{"formula": "hexagonal Ca₂Os₃Zn", "sg": "P6₃/mmc", "case": "(0001)-oriented surface, slab: large", "xc": "RPBE", "remark": "relaxed again to a volume 9% larger than its try's", "DFT (RPBE) adsorption energy for N* [eV]": -0.70, "DFT (RPBE) adsorption energy for O* [eV]": -0.19, "RPBE adsorption energy of N relative to that of O [eV]": -0.51}
{"formula": "tetragonal LaMnSi", "sg": "P4/nmm", "case": "(001)-oriented surface", "xc": "RPBE", "DFT (RPBE) adsorption energy for N* [eV]": -0.85}
{"formula": "PrAu2Al2", "sg": "P4/nmm", "case": "(112) surface", "xc": "RPBE", "DFT (RPBE) adsorption energy for N* [eV]": -1.18}
{"formula": "GaAl3Ge2SbAs3", "sg": "R3m", "case": "(11-20) surface", "xc": "RPBE", "DFT (RPBE) adsorption energy for N* [eV]": 0.81}